[HSE06] Na2InPuBr8 (space group P2/m): theoretical minimum vertical gap between the valence and conduction bands = 2.91 eV
[HSE06] MgMn4O8 (space group R-3m): theoretical minimum vertical gap between the valence and conduction bands = 2.82 eV
[HSE06] C16H12N4O4Zn (space group C2/c): theoretical minimum vertical gap between the valence and conduction bands = 4.09 eV, theoretical band gap including spin-orbit coupling = 4.04 eV
[HSE06] Sr3GaSbO7 (space group I4mm): theoretical minimum vertical gap between the valence and conduction bands = 3.73 eV, density = 5.78 g/cm^3, signed distance to the hull of all other phases (positive above) = 46 meV per atom
[HSE06] Y4PoTe5 (space group Fdd2): theoretical minimum vertical gap between the valence and conduction bands = 1.08 eV, theoretical band gap including spin-orbit coupling = 0.62 eV
[r2SCAN+U] NaLiFe2Si4O12 (space group C2): theoretical minimum vertical gap between the valence and conduction bands = 2.91 eV
[HSE06] Tl3Ac2NpS6 (space group C2/m): theoretical minimum vertical gap between the valence and conduction bands = 2.48 eV
[HSE06] CdNbO3F (space group P21/m): theoretical minimum vertical gap between the valence and conduction bands = 5.37 eV, theoretical band gap including spin-orbit coupling = 5.32 eV
[HSE06] thorium brannerite (ThTi2O6): theoretical minimum vertical gap between the valence and conduction bands = 4.94 eV, theoretical band gap including spin-orbit coupling = 4.61 eV, theoretical SOC-corrected minimum direct gap = 4.84 eV
[HSE06] K2FeF5 (space group Pnma): theoretical minimum vertical gap between the valence and conduction bands = 5.27 eV
[HSE06] Cr7(PO4)6 (space group P-1): theoretical minimum vertical gap between the valence and conduction bands = 2.17 eV
[HSE06] Ba3AlN3 (space group P2_1/c): theoretical minimum vertical gap between the valence and conduction bands = 2.28 eV, theoretical band gap including spin-orbit coupling = 2.19 eV, density = 5.84 g/cm^3, signed distance to the hull of all other phases (positive above) = 75 meV per atom
[HSE06] K5AuP2 (space group P6_3/mmc): theoretical minimum vertical gap between the valence and conduction bands = 1.21 eV
[HSE06] AgCuZnGeTe4 (space group I-4): theoretical minimum vertical gap between the valence and conduction bands = 0.37 eV, theoretical band gap including spin-orbit coupling = 0.13 eV
[HSE06] Fr2NaMo3F12 (space group R-3m): theoretical minimum vertical gap between the valence and conduction bands = 3.76 eV
[GW (G0W0@r2SCAN)] Nd(OH)3 (space group P63/m) (remark: 4f levels left out): theoretical minimum vertical gap between the valence and conduction bands = 6.53 eV, quasiparticle renormalization factor Z at the VBM = 0.79, quasi-particle pole strength at the conduction band bottom = 0.86
[HSE06] BaBe8As2P4 (space group I-4m2): theoretical minimum vertical gap between the valence and conduction bands = 0.38 eV
[HSE06] SrICl (space group P2_1/m): theoretical minimum vertical gap between the valence and conduction bands = 5.39 eV, theoretical band gap including spin-orbit coupling = 5.06 eV, theoretical SOC-corrected minimum direct gap = 5.07 eV
[r²SCAN] LiNbO3 (space group P4mm): theoretical minimum vertical gap between the valence and conduction bands = 3.13 eV; vs lab value: LiNbO3 (R3c): smallest direct gap 4.0 eV (single crystal, 298 K, direct transition)
[HSE06] Ag4TeF10 (space group I4/m): theoretical minimum vertical gap between the valence and conduction bands = 0.44 eV
[r²SCAN] Ba3HfO5 (space group P4/nmm): theoretical minimum vertical gap between the valence and conduction bands = 2.51 eV
[HSE06] SrMnSi2O6 (space group C2/c): theoretical minimum vertical gap between the valence and conduction bands = 4.94 eV
[r²SCAN] AgPuMo2O8 (space group I-4): theoretical minimum vertical gap between the valence and conduction bands = 0.77 eV
[HSE06] Sr3Hf2O7 (space group Ccce): theoretical minimum vertical gap between the valence and conduction bands = 5.79 eV